Simulation summary

compound  symmetry  case  theory  remark  result
SnGeMoO6  P42nm, #102  -  r²SCAN  -  isochoric heat capacity (50 K) 14.4 J/(mol K); isochoric heat capacity (100 K) 55.8 J/(mol K); isochoric heat capacity (200 K) 125.1 J/(mol K); isochoric heat capacity (298 K) 163.8 J/(mol K); isochoric heat capacity (600 K) 205.2 J/(mol K); isochoric heat capacity (1000 K) 216.9 J/(mol K)
YAu3Ga2  C2/m, #12  -  r²SCAN  -  energy above hull 7 meV/atom; cohesive energy 3.92 eV/atom; states at Fermi level 0.29 per eV per atom; unenhanced Sommerfeld coefficient 4.14 mJ/(mol K²); density 11.99 g/cm³; formation energy with spin-orbit coupling -0.596 eV/atom
NbSn2 (100) surface  I4/mmm, #139  d_slab = 3.6 Å  PBEsol+DMFT  -  electronic heat capacity coefficient γ 17.040 mJ/(mol K²)
Ag2GeS3  Cmc21, #36  element: Ag  r2SCAN, harmonic, at constant volume  -  harmonic heat capacity at 298 K by r2SCAN 137.4 J/(mol K)
LaAu5Si2  Immm  -  r²SCAN  -  energy above hull 34 meV/atom; cohesive energy 4.23 eV/atom; states at Fermi level 0.31 per eV per atom; unenhanced Sommerfeld coefficient 5.92 mJ/(mol K²); density 12.63 g/cm³; formation energy with spin-orbit coupling -0.450 eV/atom
PdSi12As6  R-3, #148  element: Pd  r2SCAN, harmonic, at constant volume  -  harmonic heat capacity at 298 K by r2SCAN 403 J/(mol K)
Mg3NiO4  Pm-3m, #221  -  harmonic phonons in HSE06 (as a correction to r2SCAN's, with PBEsol+U's Born charges)  -  vibrational entropy at 298 K by HSE06 116.8 J/(mol K); harmonic heat capacity at 298 K by HSE06 149.6 J/(mol K); ratio of the lowest phonon gap's upper edge to its lower (1 if there is no gap) by HSE06 1; highest phonon at Γ without the LO shift by HSE06 542 cm⁻¹; most imaginary phonon (negative, or 0 if there is none) by HSE06 0 cm⁻¹; lowest optical phonon at Γ (negative if imaginary) by HSE06 227 cm⁻¹
BaGe(BO3)2  R-3, #148  -  r²SCAN  -  isochoric heat capacity (50 K) 26 J/(mol K); isochoric heat capacity (100 K) 63 J/(mol K); isochoric heat capacity (200 K) 120 J/(mol K); isochoric heat capacity (298 K) 157 J/(mol K); isochoric heat capacity (600 K) 211 J/(mol K); isochoric heat capacity (1000 K) 233 J/(mol K)
HfZrAl6  I4mm  -  r2SCAN, harmonic  -  ratio of the lowest phonon gap's upper edge to its lower (1 if there is no gap) by r2SCAN 1; zero-point energy by r2SCAN 44.1 meV per atom; vibrational entropy at 298 K by r2SCAN 197.6 J/(mol K)
YScMgCo  P4mm, #99  -  r²SCAN  -  energy above hull 31 meV/atom; cohesive energy 3.82 eV/atom; states at Fermi level 0.31 per eV per atom; unenhanced Sommerfeld coefficient 2.92 mJ/(mol K²); density 4.14 g/cm³
MoTe2F  R-3m  -  PBEsol+DMFT  doubtful: the cell's symmetry or starting geometry may have kept it from a lower structure  electronic heat capacity coefficient γ 6.088 mJ/(mol K²)
Sr2Ga2Sn3  C2/m, #12  -  r²SCAN  -  energy above hull 56 meV/atom; cohesive energy 3.23 eV/atom; states at Fermi level 0.31 per eV per atom; unenhanced Sommerfeld coefficient 5.11 mJ/(mol K²); density 5.84 g/cm³; formation energy with spin-orbit coupling -0.504 eV/atom
Y2CoGa4Ge2  I4/mmm, #139  -  r²SCAN  -  energy above hull 0.0 meV/atom; cohesive energy 4.16 eV/atom; states at Fermi level 0.22 per eV per atom; unenhanced Sommerfeld coefficient 4.68 mJ/(mol K²); density 6.62 g/cm³
Ni5SbAs  P4/mmm, #123  -  r²SCAN  -  energy above hull 12 meV/atom; cohesive energy 4.27 eV/atom; states at Fermi level 0.77 per eV per atom; unenhanced Sommerfeld coefficient 12.74 mJ/(mol K²); density 9.07 g/cm³; formation energy with spin-orbit coupling -0.167 eV/atom
YCuIn  P-62m, #189  -  r²SCAN  -  energy above hull 0.0 meV/atom; cohesive energy 3.97 eV/atom; states at Fermi level 0.37 per eV per atom; unenhanced Sommerfeld coefficient 2.61 mJ/(mol K²); density 7.07 g/cm³
VCrGaC  P-3m1, #164  -  PBEsol+DMFT  -  electronic heat capacity coefficient γ 6.348 mJ/(mol K²)
YAuAl4  Cmcm, #63  -  r²SCAN  -  energy above hull 72 meV/atom; cohesive energy 4.13 eV/atom; states at Fermi level 0.27 per eV per atom; unenhanced Sommerfeld coefficient 3.78 mJ/(mol K²); density 5.82 g/cm³; formation energy with spin-orbit coupling -0.495 eV/atom
TcPt3O6  Cmmm, #65  -3% biaxial strain parallel to (010)  PBEsol+DMFT  -  electronic heat capacity coefficient γ 14.97 mJ/(mol K²)
CeSiBO5  P31, #144  -  r2SCAN+U  -  isochoric heat capacity (50 K) 16.8 J/(mol K); isochoric heat capacity (100 K) 47.2 J/(mol K); isochoric heat capacity (200 K) 92.0 J/(mol K); isochoric heat capacity (298 K) 123.2 J/(mol K); isochoric heat capacity (600 K) 169.6 J/(mol K); isochoric heat capacity (1000 K) 187.2 J/(mol K)
HfRuZn11  C2/m, #12  -  r²SCAN  -  energy above hull 72 meV/atom; cohesive energy 2.34 eV/atom; states at Fermi level 0.37 per eV per atom; unenhanced Sommerfeld coefficient 11.2 mJ/(mol K²); density 8.73 g/cm³; formation energy with spin-orbit coupling -0.116 eV/atom
Pd3Se4  Fd-3m, #227  keeping the Mn3Se4 lattice  PBEsol+DMFT  -  electronic heat capacity coefficient γ 9.177 mJ/(mol K²)
Ti2ZnSn  I4/mmm  -  PBEsol+DMFT  -  electronic heat capacity coefficient γ 10.600 mJ/(mol K²)
CsCl-type BeTi  -  -  PBEsol  doubtful: differences from other cells or methods may come from unequal k-meshes, smearings or other settings  heat capacity at constant pressure at 300 K 39.14 J/(mol K); entropy at 298.15 K 37.36 J/(mol K)
BaDy2MnO5  Pnma, #62  -  r2SCAN+U  -  vibrational entropy (50 K) 19.8 J/(mol K); vibrational entropy (100 K) 65.7 J/(mol K); vibrational entropy (200 K) 154.8 J/(mol K); vibrational entropy (298 K) 225.9 J/(mol K); vibrational entropy (600 K) 368.1 J/(mol K); vibrational entropy (1000 K) 479.7 J/(mol K)
Hf2Nb2WC5  R3m, #160  ordered R3m structure with 20% unlike-atom pairs  PBEsol+DMFT  -  electronic heat capacity coefficient γ 6.39 mJ/(mol K²)
SrCaAuSb  F-43m  -  PBEsol  -  lowest optical phonon at the zone centre (negative if imaginary) 45.06 cm⁻¹; mean linear thermal expansion coefficient at 300 K 20.46 10⁻⁶/K; mean Grüneisen parameter at 300 K 1.915; heat capacity at constant pressure at 300 K 101.08 J/(mol K); entropy at 298.15 K 195.04 J/(mol K)
Co0.74Al0.05Si0.07B0.14 metallic glass  -  -  r²SCAN  a learned potential made the glass  vibrational entropy at 300 K 3.04 k_B per atom; zero-point energy 47.8 meV/atom
CaCu3Ir4O12  Im-3, #204  -  r²SCAN  -  energy above hull 61 meV/atom; cohesive energy 4.89 eV/atom; states at Fermi level 0.34 per eV per atom; unenhanced Sommerfeld coefficient 16.0 mJ/(mol K²); density 9.54 g/cm³; formation energy with spin-orbit coupling -1.095 eV/atom
MgNiPt2  P4/mmm, #123  -  r²SCAN  -  energy above hull 72 meV/atom; cohesive energy 4.90 eV/atom; states at Fermi level 0.51 per eV per atom; unenhanced Sommerfeld coefficient 4.80 mJ/(mol K²); density 13.98 g/cm³; formation energy with spin-orbit coupling -0.443 eV/atom
Ba2GaSe3  P21/m  -  PET-MAD, harmonic, at constant volume, on a structure that the potential relaxed and DFT didn't  -  harmonic heat capacity at 298 K by a learned potential 145.2 J/(mol K)
CmAsS  P21/m, #11  -  r²SCAN  -  energy above hull 0.0 meV/atom; cohesive energy 4.90 eV/atom; states at Fermi level 0.006 per eV per atom; unenhanced Sommerfeld coefficient 0.016 ×10⁻⁴ k_B/K per atom; density 8.97 g/cm³; net moment 0.00 μB per formula unit
FeV3S6  P6322  -  r²SCAN  -  energy above hull 59 meV/atom; cohesive energy 4.65 eV/atom; states at Fermi level 0.41 per eV per atom; unenhanced Sommerfeld coefficient 9.8 mJ/(mol K²); density 4.10 g/cm³